First-principles data

Calculations on PdBiSb (P4/nmm, #129) with r2SCAN+rVV10 yield a 450 nm reflectance of 69 %, a 550 nm reflectance of 68 %, a 633 nm reflectance of 64 % and a 650 nm reflectance of 65 %.